{"formula": "SrB2O3F2", "sg": "P21", "xc": "GGA-PBE", "atomic volume [Å³/atom]": 10.3}
{"formula": "hexagonal NaBaNiH3", "sg": "#194", "xc": "r2SCAN meta-GGA", "calculated VBM–CBM gap [eV]": 1.27}
{"formula": "triclinic Na2Sr2PbO5", "sg": "#2", "xc": "HSE06 hybrid DFT", "calculated VBM–CBM gap [eV]": 2.76}
{"formula": "cubic Rb4Br3F", "sg": "#221", "xc": "revPBE", "maximum zone-centre vibrational frequency of the computational cell [cm^-1]": 107.2}
{"formula": "tetragonal NaCrOS", "sg": "#109", "xc": "r2SCAN meta-GGA", "calculated density [g/cc]": 3.76, "formation energy ΔEcp relative to the most competing phases [meV per atom]": 196, "cohesive energy of the solid [eV atom⁻¹]": 4.17}
{"formula": "tetragonal ordered In0.25Al0.75P0.5As0.5", "sg": "#115", "xc": "r2SCAN meta-GGA", "atomic volume [Å³/atom]": 22.9}
{"formula": "tetragonal Ta2RhIrSn2", "sg": "#122", "xc": "r2SCAN meta-GGA", "calculated density [g/cc]": 12.61, "formation energy ΔEcp relative to the most competing phases [meV per atom]": -1, "cohesive energy of the solid [eV atom⁻¹]": 6.41}
{"formula": "orthorhombic Rb2O2", "sg": "#64", "expt.": "Rb2O2 (Immm): density 3.6 g/cm³", "xc": "r2SCAN meta-GGA", "calculated density [g/cc]": 3.82, "formation energy ΔEcp relative to the most competing phases [meV per atom]": -92, "cohesive energy of the solid [eV atom⁻¹]": 2.92}
{"formula": "monoclinic ZrBrClF", "sg": "#11", "xc": "rev-vdW-DF2", "calculated VBM–CBM gap [eV]": 0.00}
{"formula": "NaNiHF2", "sg": "P4/mmm", "xc": "r2SCAN+rVV10", "formation energy from the elements [eV atom⁻¹]": -1.73}
{"formula": "rhombohedral BaScCu8", "sg": "#160", "case": "compare: mixture", "xc": "PBEsol against the same mixture", "ΔE vs. competing-phase mixture (PBEsol) [meV per atom]": 105}
{"formula": "tetragonal CaLu4ON4", "sg": "#139", "xc": "r2SCAN meta-GGA", "calculated density [g/cc]": 10.06, "formation energy ΔEcp relative to the most competing phases [meV per atom]": 30, "cohesive energy of the solid [eV atom⁻¹]": 6.41}
{"formula": "orthorhombic In4SnTeBr4", "sg": "#71", "xc": "HSEsol", "atomic volume [Å³/atom]": 31.0}
{"formula": "alpha-Al2O3", "sg": "R-3c", "xc": "r2SCAN meta-GGA", "calculated Kane energy EP of the lowest direct interband transition [eV]": 4.58}
{"formula": "monoclinic Ag3Ta5S12", "sg": "#8", "xc": "r2SCAN meta-GGA", "calculated VBM–CBM gap [eV]": 0.00}
{"formula": "NpPt2Si2", "sg": "P4/nmm", "case": "(001) surface", "xc": "RPBE", "energy of hydrogen adsorption with the revised Perdew–Burke–Ernzerhof (RPBE) functional [eV]": -0.39, "CO adsorption energy (RPBE) [eV]": -1.63, "RPBE adsorption energy difference ΔE_H − ΔE_CO [eV]": 1.24}
{"formula": "trigonal MgBe2P2", "sg": "#164", "xc": "HSEsol", "atomic volume [Å³/atom]": 14.0}
{"formula": "tetragonal CdSO4", "sg": "#82", "xc": "HSE06@PBE", "calculated VBM–CBM gap [eV]": 5.47}
{"formula": "hexagonal ordered W0.25Mo0.75N", "sg": "#187", "xc": "MACE-MPA-0 (machine-learned potential)", "G_Hill [GPa]": 210.5, "VRH Young's modulus [GPa]": 542.7, "stiffness matrix element C11 [GPa]": 693.8, "stiffness matrix element C12 [GPa]": 308.3, "stiffness matrix element C13 [GPa]": 249.2, "stiffness matrix element C33 [GPa]": 870.8}
{"formula": "orthorhombic PbHfO4", "sg": "#65", "xc": "HSE06 hybrid DFT", "calculated smallest direct band-gap energy Eg,dir [eV]": 2.56}
{"formula": "Fe2O", "sg": "Pn-3m", "xc": "GGA-PBE", "magnetic moment per atom [Bohr magnetons per atom]": 1.99}
{"formula": "Ta3TiC4", "sg": "Pm-3m", "xc": "PET-OMAD-S (machine-learned potential)", "polycrystalline transverse sound velocity [km s⁻¹]": 3.652, "Debye temperature ΘD from the average sound velocity [K]": 548.6}
{"formula": "hexagonal TiNbCu2", "sg": "#187", "xc": "GGA-PBE", "remark": "doubtful", "mean magnitude of the group velocity on the Fermi surface [10⁵ m/s]": 2.592}
{"formula": "U3BC3", "sg": "P4/nmm", "xc": "r2SCAN meta-GGA", "calculated density [g/cc]": 12.97, "cohesive energy of the solid [eV atom⁻¹]": 6.84, "DOS at the Fermi level [per eV per atom]": 0.82}